Calculated properties

Y4Si2SeS (R3m) by SevenNet-0 (machine-learned potential) → cell volume V (hexagonal axes) 1160 Å³, number of formula units Z 6, volume per atom 24.16 Å³
PbSiTeO6 (P312, trigonal) by SevenNet-0 (machine-learned potential) → volume of the conventional unit cell (Z = 1) 121.7 Å³, volume per atom 13.52 Å³
Th2SiGe (Pmc21) by PBEsol → volume of the unit cell 193.5 Å³, number of formula units Z 2, volume per atom 24.19 Å³
full-Heusler TiNi2In by LAK → cell volume 235.1 Å³, number of atoms in the cell 16, volume per atom 14.69 Å³